Calculated properties

At the HSE06 level, Mn3Sr5O12F (P63/m) shows a max abs(m) in Mn atomic spheres of 1.57 μ_B.